First-principles data

According to Boltzmann equation in r2SCAN+rVV10, with Ga's mass set to 27, Ga2BiP [I-42d] (temperature: 300, mass of: Ga, mass: 27.0) has an average lattice thermal conductivity at 300 K (BTE, r2SCAN) with the atomic mass of one element changed of 18.53 W/(m K), a phonon thermal conductivity κ_ph in the highest-κ direction at 300 K, from the Boltzmann equation with r2SCAN and a modified mass for one element of 19.60 W/(m K), a r2SCAN BTE phonon thermal conductivity κ_ph in the direction of poorest heat conduction at 300 K, with one element assigned a different mass of 16.38 W/(m K), a κ_L,max/κ_L,min at 300 K (r²SCAN, BTE, mass of one element modified) of 1.20, an isotopically pure average lattice thermal conductivity at 300 K (r2SCAN, BTE, one element's mass changed) of 18.59 W/(m K) and a mean relative phonon linewidth at 300 K (BTE, r2SCAN, one element's mass changed) of 0.63 %.
According to r2SCAN+U, VMgTl2F6 [#225] has a cell volume per atom of 14.1 Å³ per atom.
At the DFT-r2SCAN level, AgMg4 [#87] shows a CIELAB lightness L* of 95, a colour parameter a* of 0.00, a b* of -1 and a chroma in the CIE L*a*b* colour space of 1.
At the r2SCAN+SOC level, holes in SnGe2Si [I-42d] (remark: The undoped crystal's own electrons and holes change the coefficient by 10 μV/K or more up to 10¹⁸ per cm³ at 600 K and up to 10¹⁹ at 900 K, and the second set's often at heavier doping and lower temperature too. Those values, of which some even have their sign reversed, hang on the gap, and on giving electrons and holes the same relaxation time. r2SCAN usually makes a gap too narrow. HSE06 gives these bands a gap of 0.92 eV) shows an absolute Seebeck coefficient S(T = 300 K) at doping level N = 1e+18 cm⁻³ of 395 uV/K, an absolute Seebeck coefficient S(T = 300 K) at doping level N = 1e+19 cm⁻³ of 211 uV/K, an absolute Seebeck coefficient S(T = 300 K) at doping level N = 1e+20 cm⁻³ of 84 uV/K and an absolute Seebeck coefficient S(T = 300 K) at doping level N = 1e+21 cm⁻³ of 31 uV/K.
According to DFT-HSE06, a Cl–F defect pair (Cl_O–F_i) in monoclinic zirconia [#14] (remark: the host may rearrange around Cl_O(+3); F_i(+1) can rearrange into a lower defect; F_i can rearrange into a lower defect) has an E_bind (Fermi level at the host's own trapped hole's level, positive means attraction) of 1.18 eV.
At the r2SCAN+SOC level, hole carriers in ordered ZnSe0.5S0.5 [#156] shows a max. power factor/τ (T = 300 K) of 6.0 ×10¹⁰ W/(m K² s), a max. power factor/τ (T = 600 K) of 19 ×10¹⁰ W/(m K² s) and a max. power factor/τ (T = 900 K) of 37 ×10¹⁰ W/(m K² s).
According to DFT-r2SCAN, K3Li2Ba3Al4O20B6F [#190] has an energy above the convex hull of 4 meV atom⁻¹, an E_coh of 6.02 eV per atom and a theoretical density of 3.20 g/cm³.
At the r2SCAN+U and HSE06 level, SnFeMgLaO6 [#7] shows a largest ω_LO among the polar modes of 733 cm^-1.
According to r2SCAN+rVV10, Nb4Li2O11 [#12] has an energy above the convex hull of 100 meV atom⁻¹, an E_coh of 6.41 eV per atom and a theoretical density of 4.03 g/cm³.
According to DFT-r2SCAN, Bi3Ir2Mg8 [#65] has an ε′(633 nm) of -4.6 and a dielectric loss factor ε″ at 633 nm wavelength of 19.
According to r2SCAN+U, AmUO4 [#166] has a μ_U of 0.99 μB and a μ_Am of 5.43 μB.
According to DFT-r2SCAN, GaSc2F9 [#164] has a Ga quadrupolar coupling constant C_Q (absolute value) of 1.11 MHz and a highest Ga NQR frequency of 0.553 MHz.
At the r2SCAN+rVV10 level, Al3YS6 [#61] shows a theoretical density of 2.98 g/cm³, a formation energy with respect to competing phases of 40 meV atom⁻¹ and an E_coh of 4.92 eV per atom.
According to PET-OMat-S (machine-learned potential), Pt2B [#58] has a bulk modulus of 226 GPa.
According to DFT-r2SCAN, BaAm2Si2S8 [Cc] has a cell volume per atom of 24.9 Å³ per atom.
According to r2SCAN+U, a random alloy of Y0.375Gd0.625TiO3 [Pnma] has an enthalpy of mixing of 0.5 meV atom⁻¹, an Ω (regular solution model) of 0.012 eV per shared site, a net spin magnetic moment per atom of 0.68 μB per atom, a theoretical density of 6.42 g/cm³ and a volume expansion relative to Vegard's rule of 0.0 %.
According to DFT-HSE06, the oxygen 1s core state in pyrochlore lanthanum stannate has a core-level binding energy referenced to the VBM of 526.39 eV.
At the DFT-r2SCAN level, Ga2Au4MgLa [#166] shows an unscreened plasma energy of the conduction electrons of 5.32 eV, a smallest eigenvalue of the unscreened plasma frequency tensor of 3.56 eV, a lowest plasmon energy of 12.01 eV, a localised surface plasmon Q factor (−ε_1/ε_2) for 633 nm light of 0.63, a fraction of incident sunlight absorbed by an opaque specimen of 30 % and a visible light transmittance of a 10 nm film of 27 %.
At the r2SCAN+rVV10 level, 1T-manganese diselenide shows a magnetization M of 1.01 μB per atom. As measured, MnSe2 (P-3m1) has a saturation moment per atom of 1.3 μB (monolayer, film, approximate, MBE-grown on GaSe-seeded GaAs).
According to DFT-r2SCAN, Y4CSeS2 [#10] has a plasma frequency of 3.41 eV, an rms electron group velocity at E_F of 5.80 ×10⁵ m/s, an electrical resistivity times electron MFP of 25.9 ×10⁻¹⁶ Ω m², a smallest intraband plasma frequency of 2.93 eV, a largest principal plasma frequency of 3.80 eV and a ρλ product along the best axis of 21.3 ×10⁻¹⁶ Ω m².
According to DFT-r2SCAN, Sc4Ta2Al3C3 [C2/c] has a mean Bader atomic volume of scandium of 10.8 Å^3, a mean Bader atomic volume of tantalum of 16.0 Å^3, a mean Bader atomic volume of aluminum of 25.3 Å^3 and a mean Bader atomic volume of carbon of 14.6 Å^3.
At the r2SCAN shifted to the HSE06 gap level, GaCsGeO4 [#173] shows a refractive index n (λ → ∞) of 1.66, an optical dielectric constant of 2.77, an index of refraction at 589 nm of 1.68, a Δn (long-wavelength limit) of 0.017, an optical birefringence at 589 nm of 0.017 and a ν_d of 49.
According to DFT-PBEsol, Ni5Pt2Co [#65] (cell parameters taken from CoFe2Ni5) has a mean NN distance of 2.443 angstrom and an average Pt-site bond length (12 nearest neighbors) of 2.464 angstrom.
At the r2SCAN+SOC level, hole carriers in In2SrP2 [#166] (remark: The undoped crystal's own electrons and holes change the coefficient by 10 μV/K or more up to 10¹⁸ per cm³ at 900 K, and the second set's often at heavier doping and lower temperature too. Those values hang on the gap, and on giving electrons and holes the same relaxation time. r2SCAN usually makes a gap too narrow. HSE06 gives these bands a gap of 0.95 eV) shows an absolute Seebeck coefficient S(T = 900 K) at doping level N = 1e+18 cm⁻³ of 439 uV/K, an absolute Seebeck coefficient S(T = 900 K) at doping level N = 1e+19 cm⁻³ of 291 uV/K and an absolute Seebeck coefficient S(T = 900 K) at doping level N = 1e+20 cm⁻³ of 126 uV/K.
According to rVV10, a freestanding sheet of indium monosulfide [#166] (3-layer) has a calculated minimum direct band gap of 0.820 eV. Experimentally, bulk InS (β, orthorhombic) has a smallest direct gap of 2.58 eV.
According to DFT-PBEsol, Cr substituting for Si in beta-Si3N4 [P63/m] (1 in 12) has a total spin magnetic moment of the cell of 2 μB and a largest atomic spin magnetic moment of 1.785 μB.
According to r2SCAN+D4, the neutral O vacancy (VO) in HCuOF [#14] (supercell of 32 atoms) has a total spin magnetic moment of the cell of 0.000 μB and a largest atomic spin magnetic moment of 0.718 μB.
According to r2SCAN+U, KCuNiF6 [Ima2] has a m_h* along a of 1.4 m_0.
At the r2SCAN+rVV10 with HSE06 band edges level, the Be self-interstitial (Be_i) in BeCdTe2 [#122] (remark: further charges may be stable) shows a (+2/0) defect level above the top of the valence band of 1.45 eV, a (+2/0) defect level below the bottom of the conduction band of 1.28 eV, an acceptor ionization energy (0/-1) of 2.17 eV, a (0/-1) defect level below the bottom of the conduction band of 0.56 eV, a (-1/-2) defect level above the top of the valence band of 2.47 eV and a (-1/-2) defect level below the bottom of the conduction band of 0.26 eV.
At the DFT (LDA) level, VCu3 [P63/mmc] shows a magnetization M of 0.00 μB per atom.
At the DFT-r2SCAN level, ZrAg2KF8 [#2] shows an energy separation to the next valence band of the same spin of 0.23 eV.
According to DFT-r2SCAN, GaAu4Ag3 [#139] has a cell volume per atom of 17.2 Å³ per atom.